First-principles data

| formula | symmetry | functional | result |
|---|---|---|---|
| tetragonal AgTi<sub>2</sub> | I4/mmm, No. 139 | PET-OMat (a learned potential that was trained on PBE), at its own relaxed structure and not DFT's | conventional cell volume (6 atoms) 103.9 Å³ |
| orthorhombic PtK<sub>2</sub>Sb<sub>2</sub> | Cmcm, No. 63 | PET-MAD-S 1.6 (machine-learned potential) | conventional cell volume 655.6 Å³; number of formula units Z 4 |
| monoclinic WNb<sub>3</sub>O<sub>8</sub> | P2/m, No. 10 | r2SCAN | volume of the unit cell (Z = 1) 139.3 Å³ |
| tetragonal Pt<sub>6</sub>FeMn | P4/mmm, No. 123 | SevenNet-l3i5 (machine-learned potential) | volume of the unit cell 119.3 Å³; number of formula units Z 1 |
| Rb3MnCl5 | I4/mcm | PET-OMat-S (machine-learned potential) | unit-cell volume 1189 Å³; number of atoms in the cell 36 |
| cubic Be<sub>2</sub>TcSc | Fm-3m, No. 225 | r2SCAN | conventional cell volume (16 atoms) 204.5 Å³; volume per atom 12.78 Å³ |
| rhombohedral lead zirconate | R3m, No. 160 | vdW-DF-cx | unit cell volume (hexagonal axes, Z = 3) 218.4 Å³ |
| rhombohedral HfSeH<sub>2</sub> | R3m, No. 160 | WC | volume of the conventional unit cell (hexagonal axes) 139.9 Å³; number of atoms in the cell 12 |
| monoclinic gallium(III) sulfide | Cc, No. 9 | PBE+D3(BJ) | unit-cell volume 425.9 Å³; number of formula units Z 4 |
| tetragonal SnRbBr<sub>2</sub>I | P4/mmm, No. 123 | PET-OMAD-S (machine-learned potential) | volume of the unit cell (Z = 1) 201.7 Å³; volume per atom 40.34 Å³ |
| zinc-blende silicon carbide | - | AM05 | unit cell volume 82.60 Å³; number of formula units Z 4 |
| rock-salt tantalum carbide | Fm-3m, No. 225 | MACE-MPA-0 (a learned potential that was trained on PBE), at its own relaxed structure and not DFT's | unit cell volume 89.28 Å³; number of formula units Z 4 |
| tetragonal Fe<sub>2</sub>BeSi | P4/mmm, No. 123 | r2SCAN | cell volume (Z = 1) 38.10 Å³; volume per atom 9.525 Å³ |
| hexagonal NaCsTe | P-6m2, No. 187 | PBEsol | cell volume (Z = 1) 124.1 Å³ |
| AuI | Cmme | rVV10 | volume of the conventional unit cell 264.8 Å³; number of formula units Z 4 |
| hexagonal Ga<sub>2</sub>SrAs<sub>2</sub> | P6<sub>3</sub>/mmc, No. 194 | PET-OMat-S (machine-learned potential) | volume of the conventional unit cell 252.4 Å³; number of atoms in the cell 10 |
| orthorhombic CdZn<sub>2</sub>CuTi<sub>2</sub>MgSi<sub>2</sub> | Amm2, No. 38 | r2SCAN | conventional cell volume (Z = 2) 281.1 Å³; volume per atom 15.62 Å³ |
| Cs4BiNbBr9Cl3 | Cm, #8 | PBE | unit cell volume (Z = 2) 1465 Å³; volume per atom 40.69 Å³ |
| YRu2Si2 | I4/mmm | r2SCAN | conventional cell volume 165.6 Å³; number of atoms in the cell 10; volume per atom 16.56 Å³ |
| orthorhombic MgCdSe<sub>2</sub> | Cmc2<sub>1</sub>, No. 36 | HSE06 | unit cell volume (16 atoms) 412.2 Å³; volume per atom 25.76 Å³ |
| SrAlGaSe4 | #40 | PBEsol | cell volume (28 atoms) 729.0 Å³ |
| cubic ZnAuTiMg | F-43m, No. 216 | PET-OMat-S (machine-learned potential) | volume of the unit cell 270.2 Å³; number of formula units Z 4; volume per atom 16.89 Å³ |
| trigonal Al<sub>2</sub>W<sub>3</sub>Ti<sub>3</sub>C<sub>4</sub> | P-3m1, No. 164 | PW91 | unit cell volume (Z = 1) 149.3 Å³ |
| monoclinic SnPb<sub>2</sub>F<sub>8</sub> | C2/m, No. 12 | SevenNet-0 (machine-learned potential) | unit cell volume (22 atoms) 384.5 Å³ |